TiPt5P (P4/mmm) was studied in r2SCAN, where its magnetic moment equals 0.00 μB per formula unit.
Ir₄Mn (R3̄m) was studied in PBEsol (remark: not the ground state), where its magnetic moment per formula unit equals 0.84 μB.
Within WC, NiPTm (F4̄3m) (remark: doubtful: the run may have ended in a false, metastable or unconverged electronic or spin state; another spin order may be lower) is found to have a total spin moment of 1.85 μB/formula unit.
AgF₃₀Fe₉Ni (P1̄) was studied in r2SCAN+U, where its net moment equals 3.00 μB/formula unit.
CuGd₂O₄ (I4/mmm) was studied in PBE (remark: in its own antiferromagnetic order), where its magnetic moment per formula unit equals 0.00 μB.
Within r2SCAN, Co₂La₃Sn₆Tl (Cmmm) (remark: the magnetic order is undecided) is found to have a net magnetic moment of 1.67 μB/formula unit.
CrFe₃Nb₂ (P6₃/mmc) was studied in r2SCAN (remark: doubtful), where its magnetic moment equals 5.67 μB per formula unit.
Cs₂F₆GaLi (P3̄m1) was studied in r2SCAN, where its magnetic moment equals 0.00 μB/formula unit.
KTl2AlF6 (Fm-3m) was studied in PBE, where its total magnetization equals 0.00 μB per formula unit.
F₂OPbSn (C2/m) was studied in r2SCAN+rVV10, where its magnetic moment per formula unit equals 0.00 μB.
CaRa₂Sr (F4̄3m) was studied in PBEsol, where its magnetic moment equals 0.00 μB/formula unit.
Within r2SCAN, Ca₂CdO₄Sr (R3̄m) is found to have a net magnetisation per formula unit of 0.00 μ_B.
Within r2SCAN, EuTiO3Cl (C2/m) is found to have a total magnetic moment per formula unit of 6.0 μB.
Cs₂S₃Sn₂ (C2/c) was studied in r2SCAN+rVV10, where its total magnetization equals 0.00 μB per formula unit.
Within r2SCAN, TlIn2S4 (I-4) (remark: the magnetic order is undecided) is found to have a net magnetic moment of 0.3 μB per formula unit.
Al₃Co₆TaTi₂ (Pmm2) was studied in PBEsol, where its total magnetic moment per formula unit equals 0.40 μB.
Within r2SCAN, Co₂NiRh₃ (Cmmm) is found to have a magnetic moment per formula unit of 7.84 μB.
FeOCl (Pmmn) was studied in r2SCAN+D4 (remark: in its own antiferromagnetic order), where its magnetic moment equals 0.00 μB per formula unit.
Within r2SCAN, Cu₂HgI₄ (P4̄2m) is found to have a total magnetic moment of 0.00 μB per formula unit.
Be₈P₁₆RuSi₄Sn₃ (I4̄) was studied in r2SCAN, where its total magnetic moment equals 0.00 μB/formula unit.
Within HSE06, AsIO5 (C2/c) is found to have a magnetic moment of 0.00 μB per formula unit.
Within LDA, Co4Al3Fe (P4/mmm) is found to have a net magnetic moment of 5.24 μB per formula unit.
CrVO3 (R3c) was studied in LAK (remark: other calculations of this phase find no net moment), where its total spin moment per formula unit equals 5.0 μB.
NbAu (Cmme) was studied in r2SCAN, where its net magnetisation per formula unit equals 0.00 μ_B.